Simulation summary

| Compound | Space group | Theory | Bulk modulus K [GPa] |
|---|---|---|---|
| ordered In₀.₅Al₀.₅O | R3̄m, no. 166 | DFT-r2SCAN | 168 |
| YScZnIn | F4̄3m, no. 216 | DFT-r2SCAN | 70 |
| Sr3ZnIn2 | P4/mmm | DFT-PBEsol | 30 |
| AgInSeTe | R3m, no. 160 | MACE-MPA-0 (machine-learned potential) | 41 |
| FeIr | P4/nmm, no. 129 | DFT-r2SCAN | 244 |
| MoPt | Pmma, no. 51 | DFT-r2SCAN | 297 |
| Bi₁₆Se₃ | R3̄m, no. 166 | r2SCAN+rVV10 | 36 |
| Zr₃Pd₄ | R3̄, no. 148 | DFT-r2SCAN | 156 |
| EuFe₂Si₂ | I4/mmm, no. 139 | DFT-r2SCAN | 91 |
| GaAlTe₃ | Cc, no. 9 | DFT-r2SCAN | 27 |
| Re₄Ir₅B | P6̄m2, no. 187 | DFT-r2SCAN | 388 |
| HgAsP | R3m | MACE-MPA-0 (machine-learned potential) | 21 |
| CaAu₂Sb | Pmmm, no. 47 | DFT-r2SCAN | 64 |
| Li2SrZn2Si2 | R-3m | DFT-r2SCAN | 49 |
| ordered Ba₀.₅Ca₀.₅AuGa | P3̄m1, no. 164 | DFT-r2SCAN | 57 |
| Ti3SnN2 | P63/mmc | DFT-PBEsol | 178 |